Calculated properties

Q: What does r2SCAN+U+rVV10 give for monoclinic V₃SBr₇ [Cm]?
A: The mean electron effective mass is 10.00 electron masses.

Task: estimate the DFT-r2SCAN result for SrBi2Mo4O16 [C2/c].
Answer: mean electron effective mass 3.00 electron masses

Q: What does r2SCAN+U give for monoclinic CrBiAsO₆ [C2]?
A: The mean electron effective mass is 5.90 electron masses.

Q: What does r2SCAN+rVV10 give for monoclinic PuCaNa₂Cl₈ [P2/m]?
A: The mean electron effective mass is 12.00 electron masses.

Q: What does DFT-r2SCAN give for Ca2(SO3)2·H2O [Pbcn]?
A: The mean electron effective mass is 3.00 electron masses.

Task: estimate the DFT-r2SCAN result for tetragonal Nb₂Na₂O₅Cl₂ [I4/mmm].
Answer: mean electron effective mass 0.45 electron masses

Task: estimate the r2SCAN+rVV10 result for RbCdCl3 [Pnma].
Answer: mean electron effective mass 0.45 electron masses

Task: estimate the rMS-RPBEl result for monoclinic C₅H₅NO₃S [P2₁/c] (at p = 6 GPa).
Answer: mean electron effective mass 1.67 electron masses

Q: What does DFT-r2SCAN give for rhombohedral ZrU₃Rb₂O₁₂ [R3̄m]?
A: The mean electron effective mass is 17.00 electron masses.

Task: estimate the DFT-r2SCAN result for tetragonal Li₂RbH₃ [I4/mmm].
Answer: mean electron effective mass 0.52 electron masses

Q: What does r2SCAN+rVV10 give for In2Sn2S5 [C2/m]?
A: The mean electron effective mass is 0.34 electron masses.

Task: estimate the AK13 result for rhombohedral ZnCs₄Sb₂ [R3̄m].
Answer: mean electron effective mass 2.83 electron masses

Task: estimate the DFT-r2SCAN result for rhombohedral Al₄InSb₅ [R3m] (remark: doubtful).
Answer: mean electron effective mass 0.27 electron masses

Q: What does r2SCAN+U+rVV10 give for monoclinic WTl₂Br₄Cl₂ [C2/m]?
A: The mean electron effective mass is 1.60 electron masses.

Q: What does r2SCAN+rVV10 give for NbF5 [Pnma]?
A: The mean electron effective mass is 4.80 electron masses.

Task: estimate the DFT (LDA) result for rhombohedral ZnCd₃STe₃ [R3m] (remark: doubtful: the gap is so narrow that the bands may be inverted).
Answer: mean electron effective mass 0.05 electron masses

Q: What does HSE06+D3 give for C4H16B5NO11 [P1] (+0.75% biaxial strain in the (001) plane)?
A: The mean electron effective mass is 0.73 electron masses.

Task: estimate the DFT-r2SCAN result for monoclinic UAlSr₂S₆ [P2₁/c].
Answer: mean electron effective mass 2.10 electron masses

Task: estimate the r2SCAN+rVV10 result for trigonal Mn₂GeBr₆ [P3̄1m] (remark: doubtful).
Answer: mean electron effective mass 2.96 electron masses

Task: estimate the DFT-r2SCAN result for monoclinic TmTl₂KF₆ [P2₁/c].
Answer: mean electron effective mass 0.61 electron masses

Q: What does DFT-r2SCAN give for tetragonal VLaSe₄ [I4₁/a]?
A: The mean electron effective mass is 1.73 electron masses.

Task: estimate the optB86b-vdW result for PCl2 [P-1].
Answer: mean electron effective mass 1.23 electron masses

Q: What does DFT-HSE06 give for triclinic ScKTeSe [P1] (remark: doubtful)?
A: The mean electron effective mass is 0.62 electron masses.

Q: What does r2SCAN+rVV10 give for beta-InSe?
A: The mean electron effective mass is 0.13 electron masses.
In experiments on InSe (phase not stated), the electron mass is 0.143 m_e.

Task: estimate the DFT-r2SCAN result for tetragonal InAg₂NaF₈ [I422].
Answer: mean electron effective mass 36.00 electron masses

Task: estimate the HSE06+D3(BJ) result for orthorhombic SnO [Pmn2₁] ([100]–[001] shear strain: +6.75%).
Answer: mean electron effective mass 0.34 electron masses

Q: What does DFT-PBEsol give for rhombohedral B₅PAs₃Sb [R3m]?
A: The mean electron effective mass is 0.32 electron masses.

Q: What does r2SCAN+rVV10 give for trigonal Gd₂GeI₂ [P3̄m1]?
A: The mean electron effective mass is 0.41 electron masses.

Task: estimate the DFT-r2SCAN result for tetragonal Zn₂GeSiSb₄ [I4̄].
Answer: mean electron effective mass 0.14 electron masses

Q: What does DFT-r2SCAN give for lammerite-beta (Cu₃As₂O₈) [P2₁/c]?
A: The mean electron effective mass is 4.40 electron masses.

Q: What does r2SCAN+D3(BJ) give for TeI4 [I41/amd] (+1.5% uniaxial strain along [001])?
A: The mean electron effective mass is 1.13 electron masses.

Task: estimate the r2SCAN+U+rVV10 result for monoclinic VSn₂I₆ [C2/m].
Answer: mean electron effective mass 1.20 electron masses